Calculated properties

r²SCAN run on Y₂AlGe [#38] finished: conventional cell volume = 190.5 Å³, number of atoms in the cell = 8
r2SCAN+D3(BJ)-ATM+SOC run on Rb2ScInI2Br4 [P-1] finished: conventional cell volume (10 atoms) = 384.1 Å³
r²SCAN run on Y₂Ni₃ [#43] finished: conventional cell volume = 694.0 Å³, number of formula units Z = 8
r²SCAN run on FeCu₂Be₃ [#123] finished: conventional cell volume (Z = 1) = 57.24 Å³